Calculated properties

## monoclinic SnV2WS8 (P2/m, No. 10)
HISS results
total magnetic moment per atom: 0.33 μB per atom

## Al3Co in contact with HfO2
r2SCAN with HSE06 band edges results
remark: a learned potential made the glass; doubtful
φBp: 4.474 eV